First-principles data

At the r2SCAN+rVV10 level, NaCl-type ScSb shows a reflectance at a wavelength of 450 nm of 44 %, a reflectance at a wavelength of 550 nm of 44 %, a reflectance at a wavelength of 633 nm of 45 % and a reflectance at a wavelength of 650 nm of 45 %. According to r²SCAN, tetragonal CuZr₂As₄ (space group P4̄m2) has a reflectance at a wavelength of 450 nm of 49 %, a reflectance at a wavelength of 550 nm of 54 %, a reflectance at a wavelength of 633 nm of 56 % and a reflectance at a wavelength of 650 nm of 58 %. According to r2SCAN+rVV10, Sr4Ga2Bi5 (space group P2/m) has a reflectance at a wavelength of 450 nm of 49 %, a reflectance at a wavelength of 550 nm of 49 %, a reflectance at a wavelength of 633 nm of 46 % and a reflectance at a wavelength of 650 nm of 44 %. According to r²SCAN, Mg7Al10 (space group R-3m) has a reflectance at a wavelength of 450 nm of 83 %, a reflectance at a wavelength of 550 nm of 82 %, a reflectance at a wavelength of 633 nm of 82 % and a reflectance at a wavelength of 650 nm of 82 %. According to r²SCAN, Sr3Rh2 (space group Cmmm) has a reflectance at a wavelength of 450 nm of 46 %, a reflectance at a wavelength of 550 nm of 47 %, a reflectance at a wavelength of 633 nm of 47 % and a reflectance at a wavelength of 650 nm of 47 %. At the r²SCAN level, La3Ag3Ga2 (space group Cmcm) shows a reflectance at a wavelength of 450 nm of 50 %, a reflectance at a wavelength of 550 nm of 55 %, a reflectance at a wavelength of 633 nm of 57 % and a reflectance at a wavelength of 650 nm of 57 %. According to r²SCAN, Sc3AgC (space group Imma) has a reflectance at a wavelength of 450 nm of 45 %, a reflectance at a wavelength of 550 nm of 48 %, a reflectance at a wavelength of 633 nm of 44 % and a reflectance at a wavelength of 650 nm of 42 %. According to r²SCAN, tetragonal Ru₂CrScC (space group P4/mmm) has a reflectance at a wavelength of 450 nm of 52 %, a reflectance at a wavelength of 550 nm of 50 %, a reflectance at a wavelength of 633 nm of 56 % and a reflectance at a wavelength of 650 nm of 58 %. According to r²SCAN, orthorhombic AlGa₅Ru₆ (space group Cmmm) has a reflectance at a wavelength of 450 nm of 44 %, a reflectance at a wavelength of 550 nm of 28 %, a reflectance at a wavelength of 633 nm of 32 % and a reflectance at a wavelength of 650 nm of 42 %. At the r²SCAN level, cubic Ga₃RuSc (space group Pm3̄m) shows a reflectance at a wavelength of 450 nm of 48 %, a reflectance at a wavelength of 550 nm of 55 %, a reflectance at a wavelength of 633 nm of 55 % and a reflectance at a wavelength of 650 nm of 54 %. At the r²SCAN level, rhombohedral Zn₂Pt₇Sr₃ (space group R3̄m) shows a reflectance at a wavelength of 450 nm of 55 %, a reflectance at a wavelength of 550 nm of 57 %, a reflectance at a wavelength of 633 nm of 60 % and a reflectance at a wavelength of 650 nm of 60 %. At the r²SCAN level, monoclinic RhRu₂ (space group Cm) shows a reflectance at a wavelength of 450 nm of 73 %, a reflectance at a wavelength of 550 nm of 73 %, a reflectance at a wavelength of 633 nm of 71 % and a reflectance at a wavelength of 650 nm of 71 %.